Simulation summary

r2SCAN gives trigonal In5GaSb6 (space group P3m1, #156) a heat of formation of -0.22 eV per atom. r2SCAN gives orthorhombic ordered ScIn1.5Ga1.5 (space group Pmmm, #47) a heat of formation of -0.42 eV per atom. r2SCAN gives orthorhombic BaTi2O5 (space group Pnma, #62) a heat of formation of -3.39 eV per atom. r2SCAN predicts that monoclinic Pb24O47(OH) (space group Pm, #6) (without spin polarization) has a heat of formation of -0.98 eV per atom. AM05 gives HfRhCoGa (space group F-43m) (remark: doubtful: it includes the strain energy of another functional's geometry) a heat of formation of -0.69 eV per atom. HSE06 predicts that trigonal NbRe2Se2Te4 (space group P3m1, #156) (remark: doubtful: it includes the strain energy of another functional's geometry) has a heat of formation of -0.25 eV per atom. r2SCAN predicts that rhombohedral Sc4CuZnAl2 (space group R-3m, #166) has a heat of formation of -0.40 eV per atom. r²SCAN+rVV10 gives orthorhombic TiNiAs (space group Pnma, #62) a heat of formation of -0.86 eV per atom. HSE06 gives BeSn2ZnTe4 (space group C2/m) (remark: doubtful: it includes the strain energy of another functional's geometry) a heat of formation of -0.14 eV per atom. r2SCAN gives TaWCu2 (space group Pm) a heat of formation of 0.20 eV per atom. r2SCAN gives tetragonal ScZr9Al2 (space group P4/mmm, #123) a heat of formation of -0.17 eV per atom. TPSS gives rhombohedral MgLu2TiO6 (space group R-3, #148) (remark: doubtful: it includes the strain energy of another functional's geometry) a heat of formation of -3.29 eV per atom. MACE-MPA-0 (machine-learned potential) gives tetragonal ordered Hg0.2Mg0.8O (space group I4/mmm, #139) a heat of formation of -2.20 eV per atom. r2SCAN gives monoclinic CaSc2Zr3N6 (space group C2/m, #12) a heat of formation of -1.97 eV per atom. r2SCAN predicts that orthorhombic TbIrSi (space group Pnma, #62) has a heat of formation of -1.14 eV per atom. r2SCAN predicts that monoclinic ordered Mg0.5Zn1.5Al (space group C2/c, #15) has a heat of formation of 0.03 eV per atom. r2SCAN predicts that Cu4O (space group C2/m) has a heat of formation of -0.27 eV per atom. r2SCAN predicts that orthorhombic ordered Sr0.5Ca1.5Sn (space group Pmc2_1, #26) has a heat of formation of -0.78 eV per atom. r²SCAN+rVV10 predicts that CsHgGaS3 (space group C2/c) has a heat of formation of -0.91 eV per atom. r²SCAN+rVV10 gives C12H19Cl3N2O (space group P1) a heat of formation of -0.25 eV per atom. r2SCAN predicts that hexagonal LaAg2Al (space group P6_3/mmc, #194) has a heat of formation of -0.29 eV per atom. r2SCAN predicts that monoclinic K4Pt2SeS3 (space group C2, #5) has a heat of formation of -1.12 eV per atom. vdW-DF predicts that cubic HgTl (space group Pm-3m, #221) has a heat of formation of -0.06 eV per atom. PET-OMat-S (machine-learned potential) predicts that rhombohedral Ta2W4Ru (space group R-3m, #166) has a heat of formation of -0.11 eV per atom. r²SCAN+rVV10 predicts that cubic CsTl3Br4 (space group Pm-3m, #221) has a heat of formation of -1.17 eV per atom. r²SCAN+rVV10 gives monoclinic Na3LaNd2S6 (space group C2/m, #12) a heat of formation of -2.10 eV per atom. r2SCAN gives tetragonal V5GaSi2 (space group I4/mcm, #140) a heat of formation of -0.50 eV per atom. PBEsol predicts that hexagonal VFeGaC (space group P6_3mc, #186) has a heat of formation of -0.32 eV per atom. r2SCAN gives Sc4CBiSb (space group Cmcm) a heat of formation of -0.91 eV per atom. Experimentally, NbFe2 (P63/mmc) has a formation enthalpy of -11.1 kcal/mol (298 K). r²SCAN+rVV10 predicts that cubic NbFe2 (space group Fd-3m, #227) has a heat of formation of -0.02 eV per atom. r2SCAN gives tetragonal BaMg6Sn2 (space group P4/mmm, #123) a heat of formation of -0.29 eV per atom. r²SCAN+rVV10 gives LaMn4Se8 (space group R-3m) a heat of formation of -0.96 eV per atom.